Simulation summary

Calculations on non-crystalline In$_{0.4}$Ga$_{0.32}$Zn$_{0.28}$O$_{1.36}$ with r2SCAN with HSE06's shift (remark: a learned potential made the glass) yield a refractive index at 633 nm of 2.048. Calculations on amorphous C40Si38H22 at 1.914 g/cm³ with r2SCAN with HSE06's shift (remark: a learned potential made the glass; this method failed a lab check: refractive index) yield a refractive index at 633 nm of 2.238. With r2SCAN with HSE06's shift, we obtain for amorphous Zn54Mg22Hf16Sn8 oxide (remark: a learned potential made the glass) a refractive index at 633 nm of 1.962. With r2SCAN with HSE06's shift, we obtain for amorphous Zn55Sn30In15 oxide (remark: a learned potential made the glass) a refractive index at 633 nm of 2.075.